DFT results

Compound; Space group; Theory; Volume per atom [Å3/atom]
LiTaPtHg; F-43m; r²SCAN; 16.0